DFT results

DFT (r2SCAN) run on Sc8CN3 (R-3m) finished: volume of the unit cell (hexagonal axes) = 588.2 Å³, number of atoms in the cell = 36
MACE-MPA-0+D3(BJ) (machine-learned potential) run on Mg5ZnO6 (Cmmm) finished: unit cell volume = 226.5 Å³, number of formula units Z = 2
vdW-DF3-opt2 run on zinc-blende HgSe (F-43m) finished: conventional cell volume = 238.2 Å³, number of atoms in the cell = 8
r2SCAN+rVV10 run on La5AgSe8 (I-4) finished: cell volume V = 735.0 Å³, number of atoms in the cell = 28
r2SCAN+SOC run on Ba2SrCa7Cd2 (I4mm) finished: cell volume (24 atoms) = 1013 Å³, volume per atom = 42.20 Å³
r2SCAN+U+rVV10 run on MoBr2F2 (Cmce) finished: unit cell volume (20 atoms) = 465.2 Å³, volume per atom = 23.26 Å³
MACE-MPA-0 (machine-learned potential) run on Sn3Ge2Si4C3 (Cm) (remark: doubtful: it relaxed to a cell whose proportions differ from the given one's by over 8%) finished: cell volume (Z = 2) = 435.3 Å³
DFT (r2SCAN) run on SrAl2NF5 (Immm) finished: cell volume V = 226.6 Å³, number of formula units Z = 2
MACE-MPA-0 (machine-learned potential) run on NaHO (Cmc21) finished: volume of the unit cell = 125.4 Å³, number of formula units Z = 4, volume per atom = 10.45 Å³
DFT (r2SCAN) run on Ba2InAlO5 (P63/mmc) finished: volume of the unit cell = 587.9 Å³, number of formula units Z = 4
PET-OMat-S (machine-learned potential) run on SiFe2Al (Fm-3m) finished: conventional cell volume = 176.0 Å³, number of atoms in the cell = 16
Stillinger-Weber (force field) run on wurtzite CdTe (P63mc) finished: unit cell volume = 135.9 Å³, number of atoms in the cell = 4
DFT (r2SCAN) run on CsPb3O6 (Cm) finished: cell volume (Z = 2) = 444.4 Å³
SevenNet-0 (machine-learned potential) run on PtRhNi (P3m1) finished: unit-cell volume (6 atoms) = 82.55 Å³, volume per atom = 13.76 Å³
DFT (PBEsol) run on BeCd5S4Se2 (Cm) finished: unit cell volume (Z = 2) = 570.6 Å³, volume per atom = 23.78 Å³
DFT (LDA) run on ZrIrP (F-43m) finished: unit cell volume = 208.5 Å³, number of atoms in the cell = 12